Computed values

PdNiSi₂ (No. 11) by DFT (r2SCAN) -> unit cell volume 107.1 Å³, number of formula units Z 2, volume per atom 13.39 Å³
L12 ScPt3 (Pm-3m) by DFT (r2SCAN) -> unit cell volume 63.21 Å³, number of formula units Z 1